Computed values

## orthorhombic AlInZnO4 in Cmcm, no. 63, at 300 kelvin
r2SCAN meta-GGA results
heat-carrier mean free path (median): 120 nm
median speed of heat-carrying phonons: 3.5 km s⁻¹
thermal-conductivity-weighted median phonon lifetime: 30 ps

## cubic SnCuAu2 in Fm-3m, no. 225
PBEsol+D3 results
remark: doubtful: it includes the strain energy of another functional's geometry
ΔHf: -0.06 eV per atom

## Hf2N2Se in P63/mmc
r2SCAN meta-GGA results
constant-volume specific heat capacity at 298 K: 0.215 J/g·K

## melt-quenched amorphous Al0.58Si0.22Sr0.2O1.51
r2SCAN+rVV10 results
remark: a learned potential made the glass; this method failed its lab check; its conductivities tend to be low
kAF (T = 300 K): 0.880 W/m·K
300 K thermal diffusivity: 0.433 mm²/s